Experimental results

Cu2MnIn (L21, Fm-3m, 16 atoms per cell, 298 K) by measurement -> unit-cell volume 239 Å³